Computed values

compound	space group	theory	remark	result
YAgGa	P-6m2	GGA-PBEsol	-	volume of the conventional unit cell 122.2 Å³; number of atoms in the cell 6
MoCo2	Fd-3m	GGA-PBEsol	-	volume of the conventional unit cell 280.5 Å³; number of atoms in the cell 24
monoclinic hafnium vanadium oxide (HfVO4)	P21, No. 4	LDA	doubtful	volume of the conventional unit cell (12 atoms) 128.6 Å³
Cu5SnSb	P4/mmm	vdW-DF3-opt1	-	volume of the conventional unit cell (7 atoms) 108.8 Å³
orthorhombic gallium aluminum arsenide (Ga2AlAs3)	Imm2, No. 44	GGA-PBEsol	-	volume of the conventional unit cell 273.3 Å³; number of atoms in the cell 12
PbHgSeTe	R3m	PET-OMat-S (machine-learned potential)	-	volume of the conventional unit cell (hexagonal axes) 360.4 Å³; number of formula units Z 3
perovskite ScPrO3	-	r2SCAN+D3	-	volume of the conventional unit cell (Z = 4) 260.6 Å³; volume per atom 13.03 Å³
tetragonal Mg-Sc-Ni compound Mg2Sc2Ni	I4/mmm, No. 139	HSE	-	volume of the conventional unit cell (Z = 2) 200.9 Å³; volume per atom 20.09 Å³
Cd2InN	Cmcm	MACE-MPA-0 (machine-learned potential)	-	volume of the conventional unit cell (Z = 4) 322.1 Å³
tetragonal Zn8Cd4Mg3PbSe16	P-4m2, No. 115	HSEsol	-	volume of the conventional unit cell (Z = 1) 806.7 Å³; volume per atom 25.21 Å³
tetragonal strontium copper iron oxide (Sr3CuFe2O6)	P4/mmm, No. 123	SevenNet-l3i5 (machine-learned potential)	-	volume of the conventional unit cell (12 atoms) 168.6 Å³
monoclinic Nb6C5	-	r2SCAN+SOC	-	volume of the conventional unit cell (Z = 2) 268.9 Å³